compound; symmetry; system; method; RPA energy of CO bound to a single surface atom minus that at its lowest-energy other site [eV]; RPA energy of H at the top site relative to its most stable non-top site [eV]
Hf3Pd3Al2; P63/mcm; (10-10) surface; the study of adsorption in the RPA (on RPBE's orbitals and structures); 0.42; 0.46